Task: estimate the r2SCAN result for rhombohedral BaMgIn2 in R-3m.
Answer: elastic constant (C11) 67.8 GPa, elastic constant (C12) 19.0 GPa, elastic constant (C13) 19.7 GPa, elastic constant (C33) 45.5 GPa, elastic constant (C44) 23.5 GPa and elastic constant (C14) 8.7 GPa